First-principles data

Crystal	Space group	Theory	Elastic constant (C11) [GPa]	Elastic constant (C12) [GPa]	Elastic constant (C13) [GPa]	Elastic constant (C33) [GPa]	Elastic constant (C44) [GPa]	Elastic constant (C66) [GPa]
intermetallic Sr$_2$AuGa$_3$Al$_4$	P$\bar{4}$m2	r2SCAN	104	41.9	43.6	123	36.2	37.8